ZrCaSb in P4/nmm
functional: DFT-r2SCAN
cell volume (Z = 2): 160.6 Å³
volume per atom: 26.76 Å³

Al₃GaSbPAs₂ in Amm2
functional: DFT-PBEsol
cell volume: 377.6 Å³
number of formula units Z: 2

CuP in Cmcm
functional: rev-vdW-DF2
cell volume (Z = 4): 121.1 Å³

Cd15SnTe16 in I-43m
functional: r2SCAN+rVV10
cell volume: 2255 Å³
number of formula units Z: 2

AlWTi₂ in Fm3̄m
functional: rev-vdW-DF2
cell volume: 253.8 Å³
number of formula units Z: 4
volume per atom: 15.86 Å³

NbBiBa₂O₆ in R3
functional: DFT-PBE
cell volume (hexagonal axes, 30 atoms): 485.4 Å³

half-Heusler FeTaSb
functional: MACE-MPA-0 (machine-learned potential)
cell volume (Z = 4): 206.0 Å³
volume per atom: 17.16 Å³

SrCuZnGe2 in I-4m2
functional: DFT-HSE06
cell volume (Z = 2): 195.0 Å³

Al₅NiPdCa in Imm2
functional: SevenNet-0 (machine-learned potential)
cell volume: 283.7 Å³
number of formula units Z: 2

Al₃YN₄ in Cmmm
functional: MACE-MPA-0 (machine-learned potential)
cell volume (16 atoms): 162.2 Å³

SnCu₂Y₂ in Cmmm
functional: DFT-r2SCAN
cell volume (10 atoms): 212.3 Å³
volume per atom: 21.23 Å³

Cd₃MgSeTe₃ in R3m
functional: DFT-r2SCAN
cell volume (hexagonal axes): 792.0 Å³
number of atoms in the cell: 24

ZnSrBaP₂ in Cmc2₁
functional: PBE0
cell volume (Z = 4): 537.8 Å³

FeCsH₃ in P6₃/mmc
functional: DFT-r2SCAN
cell volume (Z = 2): 161.5 Å³
volume per atom: 16.15 Å³

Li2SiAs2 in Ibam
functional: DFT-r2SCAN
cell volume: 400.8 Å³
number of atoms in the cell: 20

GaSbCl₃I₃ in P3
functional: MACE-MPA-0+D3(BJ) (machine-learned potential)
cell volume: 276.5 Å³
number of atoms in the cell: 8
volume per atom: 34.57 Å³